According to r2SCAN shifted to the HSE06 gap with spin–orbit coupling, Ca4PbSn in P4/mmm has a theoretical onset–gap separation (E_onset − E_gap) of 0.28 eV, a photon energy at which the direct absorption coefficient reaches 10 μm⁻¹ of 1.46 eV, an optical absorption coefficient for vertical transitions at a wavelength of 589 nm of 27 per μm and a limiting efficiency of a 0.5-micrometre-thick solar cell based on the direct absorption spectrum of 18.1 %. At the r2SCAN shifted to the HSE06 gap with spin–orbit coupling level, Tl2USe2S2 in Immm, #71 shows a theoretical onset–gap separation (E_onset − E_gap) of 0.40 eV, a photon energy at which the direct absorption coefficient reaches 10 μm⁻¹ of 0.88 eV, an optical absorption coefficient for vertical transitions at a wavelength of 589 nm of 29 per μm and a limiting efficiency of a 0.5-micrometre-thick solar cell based on the direct absorption spectrum of 8.2 %. According to r2SCAN shifted to the HSE06 gap, NpZn3As3 in R-3 has a theoretical onset–gap separation (E_onset − E_gap) of 0.67 eV, a photon energy at which the direct absorption coefficient reaches 10 μm⁻¹ of 1.42 eV, an optical absorption coefficient for vertical transitions at a wavelength of 589 nm of 22 per μm and a limiting efficiency of a 0.5-micrometre-thick solar cell based on the direct absorption spectrum of 9.6 %. At the r2SCAN+U shifted to the HSE06 gap level, CrTiV2O6 in R3, #146 shows a theoretical onset–gap separation (E_onset − E_gap) of 0.21 eV, a photon energy at which the direct absorption coefficient reaches 10 μm⁻¹ of 1.65 eV, an optical absorption coefficient for vertical transitions at a wavelength of 589 nm of 6.1 per μm and a limiting efficiency of a 0.5-micrometre-thick solar cell based on the direct absorption spectrum of 25.2 %.